Calculated properties

DFT-r2SCAN gives Hf3PtCu2 (P-3m1) a main component Vzz of the EFG tensor at Cu of 1.07 ×10²¹ V/m², a η of the EFG at Cu of 0.00, a magnitude of CQ(Cu) of 5.67 MHz and a highest ν_NQR(Cu) of 2.83 MHz.